## CrCu$_2$ZnN (P4/mmm, No. 123), (001) plane strained biaxially by -4.5%
PBEsol results
unit-cell parameter a: 3.703 angstrom
lattice constant c: 3.850 angstrom
ρ: 8.130 g/cc
average distance from each atom to its closest neighbor: 2.020 angstrom
d$_{min}$(Cr–first shell): 1.925 angstrom
distance from Cr to its farthest first-shell neighbor: 1.925 angstrom

## HfPtSe3Te (P3m1), +0.75% biaxial strain in the (0001) plane
r2SCAN+D3(BJ) results
unit-cell parameter a: 3.829 angstrom
lattice constant c: 11.89 angstrom
ρ: 8.121 g/cc
average distance from each atom to its closest neighbor: 2.635 angstrom
d$_{min}$(Pt–first shell): 2.565 angstrom
distance from Pt to its farthest first-shell neighbor: 2.626 angstrom

## ScZrN (P3m1)
PBEsol results
unit-cell parameter a: 3.217 angstrom
lattice constant c: 5.304 angstrom
ρ: 5.247 g/cc
average distance from each atom to its closest neighbor: 2.219 angstrom

## Ta$_3$AsP$_2$ (P$\bar{6}$m2, No. 187), Bi$_\text{P}$, substituted fraction x = 1/8
r2SCAN results
unit-cell parameter a: 3.386 angstrom
lattice constant c: 10.20 angstrom
average nearest-neighbor distance at the 6-coordinate dopant site: 2.719 angstrom
per-atom volume change ΔV/V$_0$: 3.573 %